First-principles data

When a Cu interstitial in Zr$_{16.67}$Si$_{16.67}$O$_{66.67}$ glass is calculated with HSE06 (remark: this method missed its lab check; a learned potential made the glass), the SD of vertical charge transition level from E$_{VBM}$ across defect sites (q: +2 → +1) is 0.51 eV, the SD of vertical charge transition level from E$_{VBM}$ across defect sites (q: +1 → +2) is 0.36 eV, the SD of vertical charge transition level from E$_{VBM}$ across defect sites (q: 0 → +1) is 0.32 eV and the SD of vertical charge transition level from E$_{VBM}$ across defect sites (q: -1 → 0) is 1.18 eV.

When holes trapped by the film itself in Al$_{50}$N$_{50}$ glass is calculated with HSE06 (remark: this method missed its lab check in oxides; a learned potential made the glass), the SD of vertical charge transition level from E$_{VBM}$ across defect sites (q: +1 → 0) is 0.20 eV.

We ran HSE06 on a Sb substitutional on Te in Te$_{33.33}$O$_{66.67}$ glass (remark: this method missed its lab check; a learned potential made the glass) and found that its SD of vertical charge transition level from E$_{VBM}$ across defect sites (q: 0 → +1) is 0.35 eV and its SD of vertical charge transition level from E$_{VBM}$ across defect sites (q: 0 → -1) is 0.31 eV.

When C on Si's site in amorphous Al2SiO5 is calculated with HSE06 (remark: this method missed its lab check; a learned potential made the glass; HSE06 spreads holes too much in silica), the SD of vertical charge transition level from E$_{VBM}$ across defect sites (q: -1 → 0) is 0.50 eV.

We ran HSE06 on a S substitutional on O in Al$_{40}$O$_{60}$ glass (remark: this method missed its lab check; a learned potential made the glass) and found that its SD of vertical charge transition level from E$_{VBM}$ across defect sites (q: +2 → +1) is 0.27 eV and its SD of vertical charge transition level from E$_{VBM}$ across defect sites (q: +1 → 0) is 0.37 eV.

We ran HSE06 on a S substitutional on O in Ge$_{33.33}$O$_{66.67}$ glass (remark: this method missed its lab check; a learned potential made the glass) and found that its SD of vertical charge transition level from E$_{VBM}$ across defect sites (q: +1 → 0) is 0.35 eV, its SD of vertical charge transition level from E$_{VBM}$ across defect sites (q: 0 → +1) is 0.24 eV and its SD of vertical charge transition level from E$_{VBM}$ across defect sites (q: -1 → 0) is 0.37 eV.

We ran HSE06 on a C substitutional on N in Si$_{42.86}$N$_{57.14}$ glass (at.%) (remark: this method missed its lab check in oxides; a learned potential made the glass; only 3 of 6 sites gave a value) and found that its SD of vertical charge transition level from E$_{VBM}$ across defect sites (q: +2 → +1) is 0.48 eV.

When a Ta substitutional on Zr in Zr$_{33.33}$O$_{66.67}$ glass is calculated with HSE06 (remark: this method missed its lab check; a learned potential made the glass), the SD of vertical charge transition level from E$_{VBM}$ across defect sites (q: +1 → 0) is 0.06 eV, the SD of vertical charge transition level from E$_{VBM}$ across defect sites (q: 0 → +1) is 0.28 eV and the SD of vertical charge transition level from E$_{VBM}$ across defect sites (q: -1 → 0) is 0.11 eV.

When an antimony-on-indium substitution in glassy In0.1429Ga0.1429Zn0.1429O0.5714 is calculated with HSE06 (remark: this method missed its lab check; a learned potential made the glass; often inside a band), the SD of vertical charge transition level from E$_{VBM}$ across defect sites (q: +1 → 0) is 0.21 eV.

We ran HSE06 on an Ag substitutional on Si in Si$_{33.33}$O$_{66.67}$ glass (remark: this method missed its lab check; a learned potential made the glass; HSE06 spreads holes too much in silica) and found that its SD of vertical charge transition level from E$_{VBM}$ across defect sites (q: -1 → 0) is 0.15 eV, its SD of vertical charge transition level from E$_{VBM}$ across defect sites (q: -1 → -2) is 0.55 eV and its SD of vertical charge transition level from E$_{VBM}$ across defect sites (q: -2 → -1) is 0.34 eV.

We ran HSE06 on an As substitutional on W in W$_{25}$O$_{75}$ glass (remark: this method missed its lab check; a learned potential made the glass; only 3 of 6 sites gave a value) and found that its SD of vertical charge transition level from E$_{VBM}$ across defect sites (q: -2 → -3) is 0.46 eV.

When a Ce substitutional on Si in Na$_{22.22}$Si$_{22.22}$O$_{55.56}$ glass is calculated with HSE06 (remark: this method missed its lab check; a learned potential made the glass; HSE06 spreads holes too much in silica; only 3 of 6 sites gave a value), the SD of vertical charge transition level from E$_{VBM}$ across defect sites (q: +1 → 0) is 0.57 eV.

When a Gd substitutional on Ga in Ga$_{40}$O$_{60}$ glass is calculated with HSE06 (remark: this method missed its lab check; a learned potential made the glass), the SD of vertical charge transition level from E$_{VBM}$ across defect sites (q: +1 → 0) is 0.39 eV.

When an In substitutional on Si in Si$_{36.36}$N$_{18.18}$O$_{45.45}$ glass is calculated with HSE06 (remark: this method missed its lab check in oxides; a learned potential made the glass; HSE06 spreads holes too much in silica), the SD of vertical charge transition level from E$_{VBM}$ across defect sites (q: 0 → -1) is 0.51 eV and the SD of vertical charge transition level from E$_{VBM}$ across defect sites (q: -2 → -1) is 1.35 eV.

When a Zn interstitial in Ta$_{28.57}$O$_{71.43}$ glass is calculated with HSE06 (remark: this method missed its lab check; a learned potential made the glass), the SD of vertical charge transition level from E$_{VBM}$ across defect sites (q: 0 → +1) is 0.49 eV.

We ran HSE06 on a Cr substitutional on Mg in Ca$_{10}$Mg$_{10}$Si$_{20}$O$_{60}$ glass (remark: this method missed its lab check; a learned potential made the glass; HSE06 spreads holes too much in silica) and found that its SD of vertical charge transition level from E$_{VBM}$ across defect sites (q: +2 → +1) is 0.89 eV, its SD of vertical charge transition level from E$_{VBM}$ across defect sites (q: +1 → 0) is 0.62 eV, its SD of vertical charge transition level from E$_{VBM}$ across defect sites (q: 0 → +1) is 0.44 eV and its SD of vertical charge transition level from E$_{VBM}$ across defect sites (q: -1 → 0) is 0.47 eV.

When a H interstitial in Hf$_{16.67}$Si$_{16.67}$O$_{66.67}$ glass is calculated with HSE06 (remark: this method missed its lab check; a learned potential made the glass), the SD of vertical charge transition level from E$_{VBM}$ across defect sites (q: -1 → 0) is 0.17 eV.